First-principles data

Calculations on Nb2TaN3 in R32 with DFT (PBEsol) yield a unit cell volume (hexagonal axes, 18 atoms) of 191.6 Å³ and a volume per atom of 10.65 Å³. With DFT (r2SCAN), we obtain for Cs3YF6 in I4/mmm a unit cell volume of 505.8 Å³, a number of atoms in the cell of 20 and a volume per atom of 25.29 Å³. Calculations on Sn3Ge5Se7Te in Pm with DFT-LDA yield a unit cell volume of 382.1 Å³ and a number of formula units Z of 1. Calculations on AlInZn3O6 in R3m with DFT (PBEsol) yield a unit cell volume (hexagonal axes) of 393.0 Å³, a number of formula units Z of 3 and a volume per atom of 11.91 Å³. With DFT-LDA, we obtain for Ga2AgLiSe4 in I-4 a unit cell volume (Z = 2) of 367.5 Å³ and a volume per atom of 22.97 Å³. With r²SCAN+rVV10, we obtain for 1:2 ordered perovskite barium magnesium niobate a unit cell volume of 203.7 Å³, a number of atoms in the cell of 15 and a volume per atom of 13.58 Å³. With DFT (r2SCAN), we obtain for ordered LaGa0.5Al0.5 in Amm2 a unit cell volume (8 atoms) of 230.7 Å³. Calculations on Al4ZnSi in I4_1/amd with DFT (PBEsol) yield a unit cell volume of 425.0 Å³ and a number of atoms in the cell of 24. Calculations on Ge7SiO16 in Fmmm with DFT (r2SCAN) yield a unit cell volume (96 atoms) of 874.6 Å³. Calculations on BaLiSb in P-6m2 with AM05 yield a unit cell volume of 93.78 Å³ and a number of atoms in the cell of 3. Calculations on ordered W0.5Mo0.5N2 in P1 with DFT (r2SCAN) yield a unit cell volume (78 atoms) of 1193 Å³. With DFT (PBEsol), we obtain for Pb2ZnBa in I4/mmm a unit cell volume of 458.2 Å³ and a number of formula units Z of 4. With HISS, we obtain for Rb2VF4 in I4/mmm a unit cell volume of 241.7 Å³, a number of formula units Z of 2 and a volume per atom of 17.27 Å³. Calculations on Nb2WMo in P4/mmm with DFT (r2SCAN) yield a unit cell volume of 66.96 Å³ and a number of formula units Z of 1. With DFT (PBEsol), we obtain for AlSc3N4 in C2/m a unit cell volume of 337.8 Å³, a number of formula units Z of 4 and a volume per atom of 10.56 Å³. With DFT (r2SCAN), we obtain for L10-ordered GaMn a unit cell volume (2 atoms) of 28.24 Å³ and a volume per atom of 14.12 Å³. With SevenNet-0 (machine-learned potential), we obtain for Al2Zn2Ca in I4/mmm a unit cell volume (Z = 2) of 196.0 Å³ and a volume per atom of 19.60 Å³. Calculations on Cu3HfSeS3 in R3m with AM05 yield a unit cell volume (hexagonal axes, Z = 3) of 507.4 Å³. With optPBE-vdW, we obtain for Mg2Sr2SiGe in P4mm a unit cell volume of 157.2 Å³ and a number of formula units Z of 1. With hybrid DFT (HSE06), we obtain for Sr2CoGe in R3m a unit cell volume (hexagonal axes, 12 atoms) of 368.0 Å³. Calculations on BaMg4Ga2Al in P4/mmm with vdW-DF3-opt1 yield a unit cell volume (8 atoms) of 196.0 Å³. Calculations on TiCdSO6 in P-31c with DFT (PBEsol) yield a unit cell volume (Z = 2) of 193.3 Å³. Calculations on VZnO3F in Pca2_1 with r²SCAN+rVV10 yield a unit cell volume of 244.6 Å³ and a number of atoms in the cell of 24. Calculations on Ta3Ca4NaO12 in Im-3m with DFT (PBEsol) yield a unit cell volume of 513.9 Å³ and a number of formula units Z of 2.